Simulation summary

Crystal	Symmetry	System	Method	Remark	Result
trigonal HgMg2Cs3F9	P-3m1	-	HSE06	-	computed smallest valence-to-conduction band separation at the same k-point 5.43 eV; computed E_g (with SOC) 5.26 eV; computed minimum vertical band gap in the presence of SOC 5.33 eV
Zn4S3Te	R3m	-	PBE0	-	lowest zone-center optical phonon frequency (negative if imaginary) 42.97 cm⁻¹
monoclinic Ga2CuAgTe2Se2	C2	Te-site F (F_Te), under the most favorable growth conditions for the defect	r2SCAN+rVV10 with HSE06 band edges	-	formation energy at the VBM for charge state +1 1.28 eV; formation energy at the VBM for charge state 0 2.15 eV; formation energy at the VBM for charge state -1 2.24 eV
triclinic Si2Te2I	P-1	-	rVV10	-	cell length a 6.954 Å; lattice parameter b 7.463 Å; unit-cell parameter c 7.840 Å
monoclinic Zr2Y3CaN6	C2/m	-	r2SCAN	-	product of resistivity and electron mean free path along the least favourable axis 34.6 ×10⁻¹⁶ Ω m²
monolayer WSSe (S side down) on TaS2	-	-	r2SCAN+rVV10	-	ideal work of separation (unrelaxed) 0.323 J m⁻²; interfacial spacing 3.218 Å; work function Φ of the contact 6.134 eV; E_vac(with sheet) − E_vac(without sheet) -1.015 eV
trigonal ZrLuSbO6	P312	-	r2SCAN	-	lowest zone-center optical phonon frequency (negative if imaginary) 84.75 cm⁻¹; average high-frequency dielectric constant 4.003; long-wavelength refractive index n_∞ averaged over polarisation directions 2.001; linear birefringence (e-ray index minus o-ray index) -0.179
CsMn2SnCl8	P-3	-	r2SCAN+U+rVV10	-	DOS effective mass m_d* of the conduction band 0.44 m_e; conduction-band effective DOS at 300 K 7.3e+18 cm⁻³; energy difference from the first conduction band to the next with the same spin 3.59 eV; energy distance to the bottom of the conduction band of opposite spin 2.94 eV; hole mass 14 m_e; m_h* (DOS) 12 m_e
orthorhombic Co5Ti3	Cmmm	-	r2SCAN	metallic, and in good metals electrons carry most of the heat	K/G 2.12; compressional wave velocity 6.23 km/s; S-wave velocity V_S 3.35 km/s; mean acoustic wave velocity 3.74 km/s; θ_Debye 479 K; glass limit of κ_lat 1.3 W/mK
rhombohedral lithium niobite	R3m	valence-band holes	r2SCAN with spin–orbit coupling	-	Seebeck coefficient α for a doping density of 1e+18/cm³ at 900 K 610 μV/K; Seebeck coefficient α for a doping density of 1e+19/cm³ at 900 K 412 μV/K; Seebeck coefficient α for a doping density of 1e+20/cm³ at 900 K 224 μV/K; Seebeck coefficient α for a doping density of 1e+21/cm³ at 900 K 99 μV/K
orthorhombic W14TaTi	Cmmm	neutral W vacancy (V_W) (site 3 of 6), 32-atom cell, μ_i = μ_i(pure element)	SevenNet-l3i5 (machine-learned potential)	-	defect formation enthalpy ΔH_f 3.25 eV
stannite CdCu2SiTe4	-	Cd-site Hf (Hf_Cd), sublattice concentration 1/4	DD-r2SCANH	doubtful	total magnetic moment per cell 0.000 Bohr magnetons